First-principles data

Cs2Gd2SeS3 in #156, recoil-free γ-ray resonance absorption by gadolinium-155; r²SCAN+rVV10; mean isomer shift δ with respect to a source in SmPd3: 0.52 mm/s